Simulation summary

NaSnF3 in R3c by r2SCAN -> calculated density 3.78 g/cc, energy above the convex hull of competing phases 27 meV atom⁻¹, cohesive energy (E_coh) 4.03 eV atom⁻¹
Br6Cd2Hg in R-3m by r2SCAN+rVV10 -> calculated density 5.76 g/cc, cohesive energy (E_coh) 2.24 eV atom⁻¹
N2NbPa in Pnma by r2SCAN -> calculated density 11.27 g/cc, energy above the convex hull of competing phases -11 meV atom⁻¹, cohesive energy (E_coh) 7.22 eV atom⁻¹, electronic density of states at the Fermi level N(E_F) 0.38 per eV per atom
trirutile-type NiO6Sb2 by r2SCAN+U -> calculated density 6.58 g/cc, energy above the convex hull of competing phases -163 meV atom⁻¹
Fe2H6N2S3 in R32 by r2SCAN -> calculated density 2.08 g/cc, cohesive energy (E_coh) 3.63 eV atom⁻¹
CaCuNiSi2 in I-4m2 by r2SCAN -> calculated density 4.67 g/cc, energy above the convex hull of competing phases 19 meV atom⁻¹, cohesive energy (E_coh) 4.52 eV atom⁻¹, electronic density of states at the Fermi level N(E_F) 0.48 per eV per atom
Bi3Cd4Cs in P4/mmm by r2SCAN -> calculated density 7.31 g/cc, cohesive energy (E_coh) 1.67 eV atom⁻¹, electronic density of states at the Fermi level N(E_F) 0.10 per eV per atom
N2S3Sc4 in C2/m by r2SCAN+rVV10 -> calculated density 3.25 g/cc, energy above the convex hull of competing phases 51 meV atom⁻¹, cohesive energy (E_coh) 6.14 eV atom⁻¹
GaGeRe in I4mm by r2SCAN -> calculated density 12.62 g/cc, cohesive energy (E_coh) 4.79 eV atom⁻¹
LiCu2CoO4 in P2/m by r2SCAN+U -> calculated density 5.96 g/cc, energy above the convex hull of competing phases 107 meV atom⁻¹, electronic density of states at the Fermi level N(E_F) 0.16 per eV per atom
CaGe3Th in Cmcm by r2SCAN -> calculated density 6.95 g/cc, energy above the convex hull of competing phases 91 meV atom⁻¹, cohesive energy (E_coh) 4.54 eV atom⁻¹, electronic density of states at the Fermi level N(E_F) 0.34 per eV per atom
Cu2Al3Si3P8 in P-4 by r2SCAN -> calculated density 2.99 g/cc, energy above the convex hull of competing phases 38 meV atom⁻¹, cohesive energy (E_coh) 4.14 eV atom⁻¹, electronic density of states at the Fermi level N(E_F) 0.42 per eV per atom
BiScTe3 in C2/m by r2SCAN+rVV10 -> calculated density 6.45 g/cc, energy above the convex hull of competing phases 41 meV atom⁻¹, cohesive energy (E_coh) 3.67 eV atom⁻¹
Heusler LuNi2Sn by PBE -> calculated density 10.37 g/cc, energy above the convex hull of competing phases 28 meV atom⁻¹, cohesive energy (E_coh) 4.70 eV atom⁻¹, electronic density of states at the Fermi level N(E_F) 0.65 per eV per atom
Br8SnThZn in I-4 by r2SCAN -> calculated density 5.06 g/cc, energy above the convex hull of competing phases 48 meV atom⁻¹, cohesive energy (E_coh) 3.30 eV atom⁻¹
HeZr6Al2 in Fm-3m, no spin by r2SCAN -> calculated density 5.82 g/cc, cohesive energy (E_coh) 4.53 eV atom⁻¹, electronic density of states at the Fermi level N(E_F) 0.724 per eV per atom
CsGaTe2 in I-4m2 by r2SCAN -> calculated density 5.15 g/cc, energy above the convex hull of competing phases 94 meV atom⁻¹, cohesive energy (E_coh) 2.83 eV atom⁻¹
F16NiSb2Zn in P2_1/c by r2SCAN+rVV10 -> calculated density 4.28 g/cc, energy above the convex hull of competing phases 16 meV atom⁻¹, cohesive energy (E_coh) 3.61 eV atom⁻¹
defect chalcopyrite Ga2Se4Zn by r2SCAN -> calculated density 5.10 g/cc, energy above the convex hull of competing phases -26 meV atom⁻¹, cohesive energy (E_coh) 3.24 eV atom⁻¹ [expt.: density 5.21 g/cm³ (defect chalcopyrite, structure type marked uncertain)]
Al3FeNi2Y3 in P-62m by r2SCAN -> calculated density 5.22 g/cc, energy above the convex hull of competing phases 61 meV atom⁻¹, cohesive energy (E_coh) 4.57 eV atom⁻¹, electronic density of states at the Fermi level N(E_F) 0.69 per eV per atom
As2CaFeLi in Cmc2_1 by r2SCAN -> calculated density 4.20 g/cc, cohesive energy (E_coh) 3.60 eV atom⁻¹
CoGa3Ni2Th3 in P-62m by r2SCAN -> calculated density 10.56 g/cc, energy above the convex hull of competing phases 13 meV atom⁻¹, cohesive energy (E_coh) 5.06 eV atom⁻¹, electronic density of states at the Fermi level N(E_F) 0.71 per eV per atom
KCdScTe3 in Cmcm by r2SCAN -> calculated density 4.85 g/cc, energy above the convex hull of competing phases 45 meV atom⁻¹, cohesive energy (E_coh) 3.26 eV atom⁻¹
Ba3WO5Cl2 in Imm2 by r2SCAN -> calculated density 5.50 g/cc, energy above the convex hull of competing phases 67 meV atom⁻¹, cohesive energy (E_coh) 5.71 eV atom⁻¹